Formula, Symmetry, Case, Method, Remark, Result
tetragonal Ag2CuPS4, "I-4, no. 82", -, r2SCAN meta-GGA, -, formation energy from the elements -0.29 eV per atom
orthorhombic ScSbTe3, "Pnma, no. 62", interstitial scandium, r2SCAN+rVV10 with HSE06 band edges, -, ZPL position for hole capture by a center of charge +2 0.60 eV; E_rel (h⁺ capture at q = +2) 0.20 eV; mean phonon energy Eph for capture of a hole by the +2 charge state 22 meV; lower bound on the HR factor for hole capture at charge +2 9.0; classical NMP hole-capture barrier (initial charge state +2) 0.20 eV; emission peak energy for radiative hole capture in charge state +2 0.40 eV
NaAlP2Se3S3, P1, -, vdW-DF2, -, bulk modulus B 24 GPa
rhombohedral CaPdZnGa, "R3m, no. 160", -, r2SCAN meta-GGA, -, imaginary part of the interband dielectric function at 3 eV 4.4; imaginary part of the interband dielectric function at 5 eV 5.5
monoclinic CaP5, "P21/m, no. 11", -, r2SCAN meta-GGA, -, elastic stiffness constant C46 -5.8 GPa
tetragonal WPt4, "I4/m, no. 87", -, r2SCAN meta-GGA, -, electronic DOS in a window of about ±0.2 eV centered on the Fermi energy 0.795 states/eV per atom
monoclinic Bi2InO4F, "C2/m, no. 12", "(010) face, 5.1 Å film", SevenNet-l3i5 (machine-learned potential), -, surface energy per unit area 1.02 J/m2
FrOsF6, R-3m, -, HSE03, -, magnetization M 0.38 Bohr magnetons per atom
rhombohedral Ca2Y2Pd3, "R-3m, no. 166", -, r2SCAN meta-GGA, -, calculated band gap 0.00 eV
Al-terminated lithium aluminate (101)–niobium(110) interface, -, -, r2SCAN+rVV10, this method failed a lab check: a work of adhesion's change between two substrates, work of separation 2.09 J/m2; work of adhesion (lesser of the work of separation and twice the metal surface energy) 2.09 J/m2; wetting angle θ 99 deg
orthorhombic LiCeYS4, "Imma, no. 74", -, r2SCAN with spin–orbit coupling, -, spin splitting of the valence band 0.00 meV; valence-band spin-splitting coefficient α 0.00 eV Å; spin splitting ΔCB 0.00 meV; spin-splitting parameter α of the conduction band 0.00 eV Å
monoclinic Mg2Sn2AsP3, "C2, no. 5", copper replacing magnesium, "r2SCAN+rVV10, against HSE06's band edges", -, acceptor ionisation energy (EA − EV) 0.58 eV; energy separation between the deepest defect level and the nearest band edge 0.58 eV
hexagonal Gd3Mg3CuIn2, "P-62m, no. 189", -, r2SCAN meta-GGA, -, ħω_p 2.30 eV; root-mean-square Fermi velocity 3.27 ×10⁵ m/s; interconnect figure of merit ρλ 34.5 ×10⁻¹⁶ Ω m²; minimum plasma frequency 1.58 eV; largest principal value of ωp 3.31 eV; figure of merit ρλ along the optimal transport axis 18.8 ×10⁻¹⁶ Ω m²
alpha-Sr3(PO4)2, R-3m, -, RPBE, -, elastic tensor component C33 123 GPa; elastic tensor component C44 22.6 GPa; elastic tensor component C66 27.0 GPa
triclinic NaCuI2Br6, "P-1, no. 2", -, r2SCAN+rVV10, -, me* 1.80 m₀
cubic MnFeNiAl, "F-43m, no. 216", -, r2SCAN meta-GGA, -, magnetic polarization J 0.91 T; spin polarization at EF 61 %
cubic Cr4AgZnSe8, "F-43m, no. 216", -, HSE06 hybrid DFT, -, V/N 21.4 Å^3/atom
monoclinic Sr5V6O18, "C2/m, no. 12", -, r2SCAN meta-GGA, -, formation energy from the elements -2.94 eV per atom
L10 MnPd, "P4/mmm, no. 123", +0.5% biaxial strain in the (001) plane, LAK, -, magnetization M 0.00 Bohr magnetons per atom
tetragonal TiTaNiAu, "P4mm, no. 99", "(110) face, 9.0 Å film", PET-OMat-S (machine-learned potential), -, surface energy per unit area 1.93 J/m2
orthorhombic HoScS3, "Pnma, no. 62", at 600 K, r2SCAN meta-GGA, -, 3rd-order/2nd-order force ratio in percent for thermal displacements with classical statistics 23; 4ph percentage of the scattering rate of heat-carrying modes 22; percentage of lattice thermal conductivity from wave-like tunnelling 34
monoclinic Sc3AsS3, "Cm, no. 8", -, sX-LDA, -, calculated band gap 2.07 eV
hexagonal Mn3Fe3Ge2, "P-6m2, no. 187", -, r2SCAN meta-GGA, -, theoretical density 7.62 g cm⁻³
orthorhombic Y6Ni2Pt, "Immm, no. 71", -, r2SCAN meta-GGA, -, density of electronic states at εF 0.73 per eV per atom
hexagonal gallium(III) iodate, "P63, no. 173", at 300 K, r2SCAN meta-GGA, -, median MFP of heat-carrying phonons 24 nm; median group velocity of heat-carrying phonons 1.9 km s⁻¹; median phonon lifetime (heat-carrying modes) 10 ps
PbBi2Te4/PtSTe heterobilayer, -, -, r2SCAN+rVV10, "unreliable, as it has next to no gap", Eb 14.55 meV Å⁻²; d_int 3.652 Å; interfacial dipole 0.091 eV
tetragonal IrPd4Al5, "P4/mmm, no. 123", -, r2SCAN meta-GGA, -, real part of the dielectric function at 633 nm -6.0; imaginary part of the dielectric function at 633 nm 5.2
rhombohedral HfNb2Zn6, "R-3m, no. 166", -, r2SCAN meta-GGA, -, DOS at the Fermi level (SOC included) 0.36 per eV per atom; E_coh with spin-orbit coupling 3.22 eV per atom
Ti2FeRh, Fm-3m, -, r2SCAN meta-GGA, -, 3d orbital population per Ti atom (occupied states) 2.8; occupied Ti 3d band centre relative to EF -2.45 eV; 3d orbital population per Fe atom (occupied states) 6.9; occupied Fe 3d band centre relative to EF -2.05 eV; 4d orbital population per Rh atom (occupied states) 8.2; occupied Rh 4d band centre relative to EF -3.80 eV
tetragonal LaPdGa3, "I4mm, no. 107", -, MACE-MPA-0 (machine-learned potential), -, V/N 20.5 Å^3/atom
monoclinic AsSeI, "P21/c, no. 14", -, r2SCAN+rVV10 shifted to the HSE06 gap, -, index of refraction at 5° to the a-axis for a wavelength of 589 nm 3.01; n(589 nm) nearly ⊥ ab 3.80; RI at 589 nm (along b) 4.13
Ag3AuIn3O8, P-1, -, r2SCAN meta-GGA, -, electron effective mass for density of states calculations 4.7 m₀; effective density of states in the conduction band at 300 K 2.6e+20 per cm³; gap to the next-higher conduction band in the same spin channel 0.71 eV; effective mass of a hole (m*h) 1.1 m₀; hole DOS effective mass 1.3 m₀; VB effective density of states at 300 K 3.8e+19 per cm³